Calculated properties

Ba<sub>3</sub>CuAu [C2/m, No. 12] was studied in r²SCAN+rVV10, where its ρ × λ (worst axis) equals 56.3 ×10⁻¹⁶ Ω m² and its spin polarization P of the electric current equals 6 %. BaSr<sub>2</sub>ZnO<sub>4</sub>(001) surface [Cmcm, No. 63] (terminated by a half layer of BaZnO over O) was studied in r2SCAN meta-GGA, where its outward shift δz of outer Zn atoms with respect to mid-slab equals -0.14 Å, its outward shift δz of outer O atoms with respect to mid-slab equals 0.05 Å and its outward shift δz of outer Ba atoms with respect to mid-slab equals -0.48 Å. ScCu<sub>2</sub>Zn [P6<sub>3</sub>/mmc, No. 194] was studied in r2SCAN meta-GGA, where its atomic volume equals 15.1 Å^3/atom. Cu<sub>2</sub>ZnSiTe<sub>2</sub>S<sub>2</sub> [C2, No. 5] was studied in r2SCAN meta-GGA (remark: signs depend on the cell's orientation), where its second harmonic generation (SHG) coefficient d<sub>23</sub> equals -33.9 pm/V, its second harmonic generation (SHG) coefficient d<sub>14</sub> equals -33.4 pm/V, its second harmonic generation (SHG) coefficient d<sub>22</sub> equals -18.7 pm/V and its second harmonic generation (SHG) coefficient d<sub>16</sub> equals 8.16 pm/V. La2Mg3Ge6 [Cmcm] was studied in r2SCAN meta-GGA, where its avg. Bader vol. (La) equals 23.7 Å^3, its avg. Bader vol. (Mg) equals 6.9 Å^3 and its avg. Bader vol. (Ge) equals 29.6 Å^3. Pd<sub>14</sub>GaTe [Amm2, No. 38] was studied in r2SCAN meta-GGA, where its avg. Bader vol. (Pd) equals 15.5 Å^3, its avg. Bader vol. (Ga) equals 11.8 Å^3 and its avg. Bader vol. (Te) equals 17.4 Å^3. Within r2SCAN meta-GGA, Ba<sub>2</sub>MgAg<sub>6</sub>Zn [C2/m, No. 12] is found to have an avg. Bader vol. (Ba) of 30.6 Å^3, an avg. Bader vol. (Mg) of 9.2 Å^3, an avg. Bader vol. (Ag) of 28.5 Å^3 and an avg. Bader vol. (Zn) of 19.5 Å^3. In<sub>2</sub>Al<sub>2</sub>NP<sub>3</sub> [Amm2, No. 38] (biaxially strained by -1.5% in the (001) plane) was studied in PBEsol+D3(BJ), where its energy relative to the unstrained structure equals 2.981 meV/atom and its avg. in-plane stress (+ = tension) equals -1.668 GPa. Within r2SCAN meta-GGA, WC-type NbN [P-6m2] is found to have a N_4d(E<sub>F</sub>) of Nb in states/(eV·Nb atom) of 0.12 and a N_2p(E<sub>F</sub>) of N in states/(eV·N atom) of 0.030. Within r2SCAN meta-GGA, MnNi<sub>2</sub>Rh<sub>5</sub> [I4/mmm, No. 139] is found to have a closest Ni–Rh contact distance of 2.56 Å and a closest Mn–Rh contact distance of 2.67 Å. An oxygen vacancy (V<sub>O</sub>) in PdSe<sub>2</sub>O<sub>5</sub> [C2/c, No. 15] (8f position, fractional coordinates 0.13, 0.23, 0.13, with the compound's decomposition products as reservoirs) was studied in r²SCAN+rVV10 with HSE06 band edges (remark: further charges may be stable), where its formation energy at the VBM for charge state 0 equals 0.65 eV. MnIrGe<sub>2</sub> [P2<sub>1</sub>, No. 4] was studied in r2SCAN meta-GGA, where its ΔH<sub>f</sub> equals -0.14 eV/atom. A chlorine-on-sulfur substitution (Cl<sub>S</sub>) in Ag<sub>3</sub>Cu<sub>3</sub>P<sub>2</sub>S<sub>8</sub> [P1, No. 1] (1a position with (x, y, z) = (0.4, 0.5, 0.78)) was studied in r²SCAN with HSE06 band edges, where its ε(+1/0) − E<sub>v</sub> equals 1.02 eV, its E<sub>c</sub> − ε(+1/0) equals 1.31 eV, its ε(0/-1) − E<sub>v</sub> equals 1.17 eV and its E<sub>c</sub> − ε(0/-1) equals 1.17 eV. An aluminum-on-zinc substitution (Al<sub>Zn</sub>) in Cu<sub>2</sub>ZnSiS<sub>4</sub> [Pmn2<sub>1</sub>, No. 31] was studied in DD-RSH-CAM (remark: further charges may be stable), where its ε(+1/0) − E<sub>v</sub> equals 2.75 eV and its E<sub>c</sub> − ε(+1/0) equals 0.55 eV. Nb4NiSi [P4/mcc] was studied in r2SCAN meta-GGA, where its atomic volume equals 15.9 Å^3/atom. V<sub>4</sub>BeB<sub>4</sub> [I4/mmm, No. 139] was studied in r2SCAN meta-GGA, where its mass per unit volume equals 5.17 g cm⁻³, its atomization energy per atom equals 5.92 eV/atom and its density of states at the Fermi level equals 0.414 per eV per atom. Y<sub>4</sub>GaGe<sub>3</sub> [Pmm2, No. 25] was studied in r2SCAN meta-GGA, where its compression modulus equals 83 GPa. Within r2SCAN meta-GGA, Ba<sub>3</sub>Au<sub>4</sub> [R-3, No. 148] is found to have a ΔH<sub>f</sub> of -0.78 eV/atom. Within r2SCAN meta-GGA, MoCo3Si5 [P3m1] is found to have an atomic volume of 13.1 Å^3/atom. Within r2SCAN meta-GGA, Ni8SbP2 [C2/m] is found to have an imaginary dielectric function ε<sub>2</sub> (interband only) at 0.5 eV of 58, an imaginary dielectric function ε<sub>2</sub> (interband only) at 0.75 eV of 46, an imaginary dielectric function ε<sub>2</sub> (interband only) at 1 eV of 34, an imaginary dielectric function ε<sub>2</sub> (interband only) at 1.25 eV of 26, an imaginary dielectric function ε<sub>2</sub> (interband only) at 1.5 eV of 22 and an imaginary dielectric function ε<sub>2</sub> (interband only) at 2 eV of 16. Within HSE06 hybrid DFT, the titanium-nitrogen pair (Ti<sub>Zr</sub>–N<sub>O</sub>) in m-ZrO<sub>2</sub> (remark: N_O–Ti_Zr(+5) may not be converged) is found to have a metastable ε(+6/+5) − E<sub>v</sub> of 0.16 eV and a metastable E<sub>c</sub> − ε(+6/+5) of 5.05 eV. Within r²SCAN and r²SCAN+rVV10, Mo3Se4S2 [P3m1] (remark: signs depend on the cell's orientation) is found to have an electronic EO coefficient r<sub>33</sub>^el of 1.30 pm/V, an electronic EO coefficient r<sub>51</sub>^el of -0.18 pm/V, an electronic EO coefficient r<sub>22</sub>^el of 0.10 pm/V and an electronic EO coefficient r<sub>13</sub>^el of -0.07 pm/V. Within r2SCAN meta-GGA, Sr<sub>2</sub>Rh<sub>4</sub>PtB<sub>4</sub> [Fmmm, No. 69] is found to have a ΔH<sub>f</sub> of -0.67 eV/atom. Within r2SCAN meta-GGA, Ni<sub>2</sub>O(PO<sub>4</sub>) [I4<sub>1</sub>/amd, No. 141] is found to have an atomic volume of 10.3 Å^3/atom. Within r2SCAN meta-GGA, Ba2HoTaO6 [Fm-3m] (remark: 4f levels left out) is found to have an energy above the hull (EAH) of 0.0 meV/atom, a mass per unit volume of 7.92 g cm⁻³ and an E<sub>form</sub> (SOC) of -3.486 eV/atom. Within r2SCAN meta-GGA, RuP<sub>3</sub>O<sub>9</sub> [P2<sub>1</sub>/c, No. 14] is found to have an electron DOS effective mass of 5.5 m_0, a 300 K effective density of conduction-band states N<sub>C</sub> of 3.2e+20 per cm³, an energy offset of the next same-spin conduction band of 0.00 eV, an energy of the opposite-spin conduction band minimum above the CBM of 1.59 eV, an effective hole mass of 9.9 m_0 and a density-of-states mass m<sub>d</sub>* for holes of 5.2 m_0. Within r²SCAN+U, Ti<sub>3</sub>V<sub>10</sub>O<sub>16</sub> [R-3m, No. 166] is found to have a computed band gap E<sub>g</sub> of 0.94 eV. Within r2SCAN meta-GGA, SmCuAl [P-62m] is found to have a closest Cu–Al contact distance of 2.60 Å and a closest Sm–Cu contact distance of 2.95 Å. Within r2SCAN meta-GGA, CuAl<sub>2</sub>AsSe<sub>2</sub> [I-4m2, No. 119] (calculated at 600 K) is found to have a 50% thermal conductivity accumulation frequency at 100 nm grain size of 66 cm^-1 and a 90% thermal conductivity accumulation frequency at 100 nm grain size of 135 cm^-1. Within r2SCAN meta-GGA, Ba<sub>2</sub>Pt<sub>2</sub>Au [C2/c, No. 15] is found to have a ρ × λ (worst axis) of 59.5 ×10⁻¹⁶ Ω m². Within HSE06 hybrid DFT, SnB<sub>2</sub>TiO<sub>6</sub> [R-3, No. 148] is found to have a minimum optical phonon frequency ω<sub>min</sub> at the Γ point (imaginary modes negative) of -89.56 cm^-1. Within r²SCAN+rVV10, Sm<sub>3</sub>CBr<sub>5</sub> [P-1, No. 2] is found to have a CBM effective mass of 1.80 m_0.